Ag1 O2 Po1 Rb5 in P4/mmm, no. 123 by r2SCAN shifted to the HSE06 gap + SOC -> theoretical absorption onset relative to the band gap 0.19 eV, photon energy hν at the 10 per micron onset of direct absorption 2.91 eV, α at 589 nm (direct transitions only) 0.00 per μm, ideal solar cell efficiency for a 0.5 μm thick absorber with direct absorption only 13.9 %
Ca2 S3 Sn1 in Immm, no. 71 by r2SCAN shifted to the HSE06 gap -> theoretical absorption onset relative to the band gap 0.03 eV, photon energy hν at the 10 per micron onset of direct absorption 2.14 eV, ideal solar cell efficiency for a 0.5 μm thick absorber with direct absorption only 22.7 %
Ag2MgSnTe4 in I-4 by r2SCAN+rVV10 shifted to the HSE06 gap -> theoretical absorption onset relative to the band gap 0.09 eV, photon energy hν at the 10 per micron onset of direct absorption 1.78 eV, α at 589 nm (direct transitions only) 32 per μm, ideal solar cell efficiency for a 0.5 μm thick absorber with direct absorption only 30.3 %
As12 Sn3 Sr14 in R3, no. 146 by r2SCAN+rVV10 shifted to the HSE06 gap -> theoretical absorption onset relative to the band gap 0.04 eV, photon energy hν at the 10 per micron onset of direct absorption 1.87 eV, α at 589 nm (direct transitions only) 14 per μm, ideal solar cell efficiency for a 0.5 μm thick absorber with direct absorption only 30.1 %
C20 F14 S2 in C2/m, no. 12 by r2SCAN+rVV10 shifted to the HSE06 gap -> theoretical absorption onset relative to the band gap 0.02 eV, photon energy hν at the 10 per micron onset of direct absorption 3.21 eV, α at 589 nm (direct transitions only) 0.00 per μm, ideal solar cell efficiency for a 0.5 μm thick absorber with direct absorption only 8.6 %
Ag1 O6 Y3 in P-1, no. 2 by r2SCAN shifted to the HSE06 gap -> theoretical absorption onset relative to the band gap 0.22 eV, photon energy hν at the 10 per micron onset of direct absorption 3.03 eV, α at 589 nm (direct transitions only) 0.00 per μm, ideal solar cell efficiency for a 0.5 μm thick absorber with direct absorption only 8.2 %
F6 Ga1 In3 in Fmmm, no. 69 by r2SCAN shifted to the HSE06 gap -> theoretical absorption onset relative to the band gap 0.02 eV, photon energy hν at the 10 per micron onset of direct absorption 2.20 eV, ideal solar cell efficiency for a 0.5 μm thick absorber with direct absorption only 25.5 %
Ba2InAlTe5 in Cmc21 by r2SCAN+rVV10 shifted to the HSE06 gap -> theoretical absorption onset relative to the band gap 0.21 eV, photon energy hν at the 10 per micron onset of direct absorption 2.01 eV, α at 589 nm (direct transitions only) 13 per μm, ideal solar cell efficiency for a 0.5 μm thick absorber with direct absorption only 27.7 %
Ba4SbPO in I4mm by r2SCAN+rVV10 shifted to the HSE06 gap -> theoretical absorption onset relative to the band gap 0.03 eV, photon energy hν at the 10 per micron onset of direct absorption 2.24 eV, α at 589 nm (direct transitions only) 7.6 per μm, ideal solar cell efficiency for a 0.5 μm thick absorber with direct absorption only 31.6 %
Cl6 Cu1 Os1 in C2/m, no. 12 by r2SCAN+rVV10 shifted to the HSE06 gap -> theoretical absorption onset relative to the band gap 0.00 eV, photon energy hν at the 10 per micron onset of direct absorption 2.95 eV, α at 589 nm (direct transitions only) 0.96 per μm, ideal solar cell efficiency for a 0.5 μm thick absorber with direct absorption only 23.4 %
F6 Nb1 Rb3 in P-1, no. 2 by r2SCAN shifted to the HSE06 gap -> theoretical absorption onset relative to the band gap 2.29 eV, photon energy hν at the 10 per micron onset of direct absorption 8.48 eV, α at 589 nm (direct transitions only) 0.00 per μm, ideal solar cell efficiency for a 0.5 μm thick absorber with direct absorption only 1.4 %
Ca2 Ir1 Ni1 O6 in P21/c, no. 14 by r2SCAN+U shifted to the HSE06 gap -> theoretical absorption onset relative to the band gap 0.07 eV, photon energy hν at the 10 per micron onset of direct absorption 2.14 eV, α at 589 nm (direct transitions only) 7.0 per μm, ideal solar cell efficiency for a 0.5 μm thick absorber with direct absorption only 23.8 %
1T-Gd2CCl2 in P-3m1 by r2SCAN+rVV10 shifted to the HSE06 gap -> theoretical absorption onset relative to the band gap 0.02 eV, photon energy hν at the 10 per micron onset of direct absorption 1.56 eV, α at 589 nm (direct transitions only) 18 per μm, ideal solar cell efficiency for a 0.5 μm thick absorber with direct absorption only 31.7 %
As4 Ba3 O1 in P21/c, no. 14 by r2SCAN+rVV10 shifted to the HSE06 gap -> theoretical absorption onset relative to the band gap 0.07 eV, photon energy hν at the 10 per micron onset of direct absorption 1.73 eV, α at 589 nm (direct transitions only) 17 per μm, ideal solar cell efficiency for a 0.5 μm thick absorber with direct absorption only 28.3 %
Cd1 Cu2 S8 Sn3 in R-3m, no. 166 by r2SCAN shifted to the HSE06 gap -> theoretical absorption onset relative to the band gap 0.23 eV, photon energy hν at the 10 per micron onset of direct absorption 2.27 eV, α at 589 nm (direct transitions only) 5.1 per μm, ideal solar cell efficiency for a 0.5 μm thick absorber with direct absorption only 22.5 %
Co1 K2 O4 Pb1 in I-4, no. 82 by r2SCAN+U shifted to the HSE06 gap -> theoretical absorption onset relative to the band gap 0.23 eV, photon energy hν at the 10 per micron onset of direct absorption 2.36 eV, α at 589 nm (direct transitions only) 6.3 per μm, ideal solar cell efficiency for a 0.5 μm thick absorber with direct absorption only 25.0 %
Cs1 O6 Pu1 W1 in Imma, no. 74 by r2SCAN shifted to the HSE06 gap -> theoretical absorption onset relative to the band gap 0.21 eV, photon energy hν at the 10 per micron onset of direct absorption 3.01 eV, α at 589 nm (direct transitions only) 0.00 per μm, ideal solar cell efficiency for a 0.5 μm thick absorber with direct absorption only 11.1 %
TaNbO4 in I41md by r2SCAN shifted to the HSE06 gap -> theoretical absorption onset relative to the band gap 0.35 eV, photon energy hν at the 10 per micron onset of direct absorption 1.71 eV, α at 589 nm (direct transitions only) 35 per μm, ideal solar cell efficiency for a 0.5 μm thick absorber with direct absorption only 22.8 %
Cs1 Cu3 Er2 Se5 in Cmcm, no. 63 by r2SCAN shifted to the HSE06 gap (remark: 4f levels left out) -> theoretical absorption onset relative to the band gap 0.29 eV, photon energy hν at the 10 per micron onset of direct absorption 2.81 eV, α at 589 nm (direct transitions only) 0.00 per μm, ideal solar cell efficiency for a 0.5 μm thick absorber with direct absorption only 12.9 %
K3 Na2 P3 Sn1 in Cmce, no. 64 by r2SCAN+rVV10 shifted to the HSE06 gap -> theoretical absorption onset relative to the band gap 0.12 eV, photon energy hν at the 10 per micron onset of direct absorption 2.42 eV, α at 589 nm (direct transitions only) 2.7 per μm, ideal solar cell efficiency for a 0.5 μm thick absorber with direct absorption only 22.2 %
SnNSe in P21/c by r2SCAN+rVV10 shifted to the HSE06 gap -> theoretical absorption onset relative to the band gap 0.03 eV, photon energy hν at the 10 per micron onset of direct absorption 1.95 eV, ideal solar cell efficiency for a 0.5 μm thick absorber with direct absorption only 31.2 %
potassium arsenide in P63/mmc, no. 194 by r2SCAN+rVV10 shifted to the HSE06 gap -> theoretical absorption onset relative to the band gap 0.13 eV, photon energy hν at the 10 per micron onset of direct absorption 1.86 eV, α at 589 nm (direct transitions only) 15 per μm, ideal solar cell efficiency for a 0.5 μm thick absorber with direct absorption only 22.2 %
Cl2 Hg2 Sn1 in R-3m, no. 166 by r2SCAN+rVV10 shifted to the HSE06 gap -> theoretical absorption onset relative to the band gap 0.06 eV, photon energy hν at the 10 per micron onset of direct absorption 2.43 eV, α at 589 nm (direct transitions only) 2.7 per μm, ideal solar cell efficiency for a 0.5 μm thick absorber with direct absorption only 27.9 %
Ag5 O5 Sb1 in C2/m, no. 12 by r2SCAN shifted to the HSE06 gap -> theoretical absorption onset relative to the band gap 0.23 eV, photon energy hν at the 10 per micron onset of direct absorption 2.11 eV, α at 589 nm (direct transitions only) 10 per μm, ideal solar cell efficiency for a 0.5 μm thick absorber with direct absorption only 24.7 %
O8 P2 Rb1 Rh1 in C2/m, no. 12 by r2SCAN shifted to the HSE06 gap -> theoretical absorption onset relative to the band gap 0.01 eV, photon energy hν at the 10 per micron onset of direct absorption 1.15 eV, α at 589 nm (direct transitions only) 44 per μm, ideal solar cell efficiency for a 0.5 μm thick absorber with direct absorption only 32.2 %
C11H10ClNO3 in P21, no. 4 by r2SCAN+rVV10 shifted to the HSE06 gap -> theoretical absorption onset relative to the band gap 0.00 eV, photon energy hν at the 10 per micron onset of direct absorption 3.69 eV, α at 589 nm (direct transitions only) 0.00 per μm, ideal solar cell efficiency for a 0.5 μm thick absorber with direct absorption only 0.6 %
Cr1 P1 Se4 in P-1, no. 2 by r2SCAN+rVV10 shifted to the HSE06 gap -> theoretical absorption onset relative to the band gap 0.18 eV, photon energy hν at the 10 per micron onset of direct absorption 2.26 eV, α at 589 nm (direct transitions only) 4.8 per μm, ideal solar cell efficiency for a 0.5 μm thick absorber with direct absorption only 24.6 %
bismuth oxysulfide in C2/c, no. 15 by r2SCAN shifted to the HSE06 gap + SOC -> theoretical absorption onset relative to the band gap 0.08 eV, photon energy hν at the 10 per micron onset of direct absorption 2.19 eV, α at 589 nm (direct transitions only) 7.8 per μm, ideal solar cell efficiency for a 0.5 μm thick absorber with direct absorption only 23.1 %
Li4 S8 Sb1 Tb3 in R-3m, no. 166 by r2SCAN shifted to the HSE06 gap (remark: 4f levels left out) -> theoretical absorption onset relative to the band gap 1.00 eV, photon energy hν at the 10 per micron onset of direct absorption 3.32 eV, α at 589 nm (direct transitions only) 0.00 per μm, ideal solar cell efficiency for a 0.5 μm thick absorber with direct absorption only 2.3 %
ScTeCl in Pmmn by r2SCAN+rVV10 shifted to the HSE06 gap -> theoretical absorption onset relative to the band gap 0.58 eV, photon energy hν at the 10 per micron onset of direct absorption 2.55 eV, α at 589 nm (direct transitions only) 6.9 per μm, ideal solar cell efficiency for a 0.5 μm thick absorber with direct absorption only 17.7 %
NaCuHfSe2S in Cmcm by r2SCAN shifted to the HSE06 gap -> theoretical absorption onset relative to the band gap 0.15 eV, photon energy hν at the 10 per micron onset of direct absorption 2.59 eV, α at 589 nm (direct transitions only) 6.2 per μm, ideal solar cell efficiency for a 0.5 μm thick absorber with direct absorption only 28.8 %
Mg1 Mn2 Na3 O6 in P1, no. 1 by r2SCAN+U shifted to the HSE06 gap -> theoretical absorption onset relative to the band gap 0.14 eV, photon energy hν at the 10 per micron onset of direct absorption 4.30 eV, α at 589 nm (direct transitions only) 0.00 per μm, ideal solar cell efficiency for a 0.5 μm thick absorber with direct absorption only 6.2 %